Computed values

Q: What does r²SCAN give for GdCsSiS₄ (space group P2₁2₁2₁, #19)?
A: The 1/α at 30.4 nm (TDDFT) is 65.2 nm, the 1/α at 58.4 nm (TDDFT) is 15.5 nm, the reflectivity at 30.4 nm (TDDFT) is 0.40 % and the reflectivity at 58.4 nm (TDDFT) is 8.2 %.